DFT results

rock-salt LaTe (Fm-3m) / GGA-PBEsol / logarithmically averaged phonon energy ħω_log: 8.5 meV / London penetration depth λ$_{L}$ in the clean limit: 47 nm / coherence length ξ of the defect-free superconductor: 2985 nm / λ⟨ω²⟩: 49 meV²
CsDyS$_{4}$Si (No. 19) / r2SCAN meta-GGA (remark: 4f levels left out) / theoretical smallest direct gap: 3.34 eV
Nb2Bi (P4/nmm) / r2SCAN meta-GGA / V/N: 23.0 A^3/atom
PdRu$_{3}$ (No. 221) / rSCAN / average DOS within approximately ±0.4 eV of the Fermi level: 1.131 states/eV per atom
H–Si–NH–Si(O)(O)–Br dimer structure at ε = −1% / Quantum ESPRESSO (PBE, equivalent core) / ΔE$_{B}$(N 1s): -0.11 eV
F$_{6}$K$_{2}$Sn (No. 164) / r2SCAN meta-GGA / V/N: 15.2 A^3/atom
α-GeTe (No. 160), (0001) plane strained biaxially by +1.6% / MACE-MPA-0 (machine-learned potential) / ΔE vs. the undeformed cell: 3.106 meV per atom / mean biaxial stress (tension positive): 1.089 GPa
Ba$_{2}$S$_{4}$Zr (No. 139) / r2SCAN+rVV10 / density ρ: 4.23 g/cm^3 / decomposition energy (negative if stable): -2 meV per atom / energy of cohesion: 5.50 eV atom⁻¹
As$_{2}$CaMo$_{2}$ (No. 139) / DFT-LDA / enthalpy of formation: -0.44 eV atom⁻¹
AsO$_{10}$Ta$_{2}$V (No. 8) / r2SCAN meta-GGA / V/N: 16.1 A^3/atom
C15 LaPt$_{2}$ (No. 227) / PET-MAD-S 1.6 (machine-learned potential) / shear modulus (VRH average): 39.26 GPa / polycrystalline Young's modulus (Hill): 106.9 GPa / single-crystal elastic constant C11: 162.2 GPa / single-crystal elastic constant C12: 111.2 GPa / single-crystal elastic constant C44: 52.38 GPa / Voigt-Reuss-Hill Poisson ratio ν$_{VRH}$: 0.361
CdCl2-type Br$_{2}$Cd, +4.5% axial strain along [11$\bar{2}$0] at fixed cross-section / r2SCAN+D3(BJ) (remark: doubtful) / directional harmonic mean hole mass ⟨1/m$_{h}$*⟩⁻¹: 1.346 m_e